* LiCaBi (space group Pnma), elements: metals: r2SCAN minimum swap energy ΔE_swap over pairs of unlike atoms 1.13 eV
* Fe3Pt4Ag (space group P4/mmm): r2SCAN minimum swap energy ΔE_swap over pairs of unlike atoms 0.73 eV
* HgIr2Se4 (space group Fd-3m), elements: metals: r2SCAN minimum swap energy ΔE_swap over pairs of unlike atoms 2.96 eV
* Ba2CdTe3 (space group Pnma): r2SCAN minimum swap energy ΔE_swap over pairs of unlike atoms 2.51 eV
* MnP-type nickel monosilicide (space group Pnma), elements: metals: r2SCAN minimum swap energy ΔE_swap over pairs of unlike atoms 2.69 eV
* ordered AlSb0.875P0.125 (space group F-43m): HSE06 minimum swap energy ΔE_swap over pairs of unlike atoms 2.54 eV
* Ca2CuGa3P4 (space group R3m), elements: metals: r2SCAN minimum swap energy ΔE_swap over pairs of unlike atoms 1.11 eV
* Ho3Er3MnBi2 (space group P-62m): r2SCAN minimum swap energy ΔE_swap over pairs of unlike atoms -0.06 eV
* cubic Laves phase YIr2: r2SCAN minimum swap energy ΔE_swap over pairs of unlike atoms 4.57 eV
* Ca3La2Pb3 (space group P63/mcm): r2SCAN minimum swap energy ΔE_swap over pairs of unlike atoms 0.22 eV
* gallium antimonide, elements: metals: r2SCAN minimum swap energy ΔE_swap over pairs of unlike atoms 1.39 eV